Calculations on the Hf-Pt-Al-Bi compound Hf2Pt2AlBi (I-42d, no. 122) with PET-MAD-S 1.6 (machine-learned potential) yield a unit cell volume (Z = 4) of 507.2 Å³.

Calculations on Nb2WMoS8 (P3m1) with PBE+D3(BJ) yield a unit cell volume of 215.6 Å³, a number of atoms in the cell of 12 and a volume per atom of 17.97 Å³.

With DFT (PBEsol), we obtain for AgSbO3 (C2/m, no. 12) a unit cell volume of 280.5 Å³ and a number of formula units Z of 4.

Calculations on rock-salt SrTe (Fm-3m, no. 225) with r2SCAN+D3(BJ) yield a unit cell volume of 296.1 Å³ and a number of formula units Z of 4.

Calculations on AlIn4As4Sb (R3m, no. 160) with N12 yield a unit cell volume (hexagonal axes) of 845.5 Å³, a number of formula units Z of 3 and a volume per atom of 28.18 Å³.

With r2SCAN+rVV10, we obtain for Bi2GeTe4 (R-3m, no. 166) a unit cell volume (hexagonal axes, 21 atoms) of 682.5 Å³.

Calculations on Be2Hg3Se4Te (Imm2, no. 44) with DFT (PBEsol) yield a unit cell volume (Z = 2) of 481.9 Å³.

Calculations on Zr2IrGa3 (R-3m) with DFT (PBEsol) yield a unit cell volume (hexagonal axes, 18 atoms) of 295.8 Å³.

Calculations on the Co-Cu-Al compound CoCuAl4 (P4/mmm, no. 123) with DFT (PBEsol) yield a unit cell volume (6 atoms) of 91.51 Å³ and a volume per atom of 15.25 Å³.

With DFT (r2SCAN), we obtain for the Li-Sn compound Li4Sn (I-42d, no. 122) a unit cell volume of 1494 Å³ and a number of formula units Z of 16.

With DFT (PBE), we obtain for the Y-Rh compound YRh (Cmcm, no. 63) a unit cell volume of 170.9 Å³ and a number of atoms in the cell of 8.

Calculations on strontium zinc iron oxide (Sr3ZnFe2O6) (P4/mmm, no. 123) with DFT (PBE) yield a unit cell volume of 166.9 Å³ and a number of atoms in the cell of 12.

With DFT (r2SCAN), we obtain for Hf4TeO10 (P-1, no. 2) a unit cell volume (Z = 2) of 370.5 Å³.

Calculations on Pb2Sb2Te5 (P-3m1, no. 164) with r2SCAN+rVV10 yield a unit cell volume of 300.3 Å³ and a number of atoms in the cell of 9.

Calculations on Na2BaInF8 (P2/m) with DFT (r2SCAN) yield a unit cell volume (12 atoms) of 192.7 Å³ and a volume per atom of 16.06 Å³.

Calculations on barium scandium bismuth oxide (Ba2ScBiO6) (R-3, no. 148) with TM yield a unit cell volume (hexagonal axes) of 445.3 Å³ and a number of formula units Z of 3.

With r2SCAN+rVV10, we obtain for Hf2Ag (I4/mmm) a unit cell volume of 120.9 Å³ and a number of formula units Z of 2.

With GFN1-xTB (tight binding), we obtain for In4P2AsSb (Pmm2, no. 25) a unit cell volume of 228.7 Å³, a number of atoms in the cell of 8 and a volume per atom of 28.59 Å³.

With SevenNet-l3i5 (machine-learned potential), we obtain for PdCo4 (C2/m) a unit cell volume of 120.3 Å³ and a number of atoms in the cell of 10.

Calculations on Ge4SiC (P3m1, no. 156) with GAM yield a unit cell volume (Z = 1) of 118.5 Å³.

With r2SCAN+SOC, we obtain for Nb7Ru (I4/mmm) a unit cell volume of 277.1 Å³ and a number of atoms in the cell of 16.

Calculations on Pb2SeTe (P4/nmm, no. 129) with DFT (PBEsol) yield a unit cell volume of 247.9 Å³ and a number of atoms in the cell of 8.

Calculations on the Ca-Th-Sc compound CaTh2Sc (Fm-3m, no. 225) with DFT (r2SCAN) yield a unit cell volume of 501.6 Å³ and a number of atoms in the cell of 16.

With DFT (r2SCAN), we obtain for Cs12FeIr3F28 (Immm) a unit cell volume of 1814 Å³, a number of atoms in the cell of 88 and a volume per atom of 20.61 Å³.

With DFT (r2SCAN), we obtain for vanadium chromium osmium silicide (V2CrOs2Si) (P-3m1, no. 164) a unit cell volume of 76.86 Å³ and a number of atoms in the cell of 6.

With DFT (r2SCAN), we obtain for Pb8S3Se5 (Pmm2) a unit cell volume of 455.0 Å³ and a number of formula units Z of 1.

Calculations on cadmium mercury sulfide (CdHg2S3) (P3m1, no. 156) with DFT (PBE) yield a unit cell volume (6 atoms) of 160.3 Å³.

With hybrid DFT (HSE06), we obtain for the Zr-Mn-Fe-Ru compound Zr2MnFeRu4 (I4/mmm, no. 139) a unit cell volume (Z = 2) of 245.3 Å³.

Calculations on CaZnO2 (R-3m) with DFT (PBEsol) yield a unit cell volume (hexagonal axes, Z = 6) of 274.8 Å³.

Calculations on CdFe2O4 (Imma) with SevenNet-l3i5 (machine-learned potential) yield a unit cell volume (28 atoms) of 343.9 Å³.

With SevenNet-l3i5 (machine-learned potential), we obtain for KBiF4 (Cmmm) a unit cell volume of 254.7 Å³ and a number of formula units Z of 2.

Calculations on Cd5Mg3S7Te (Cm) with SG4 yield a unit cell volume of 796.9 Å³ and a number of formula units Z of 2.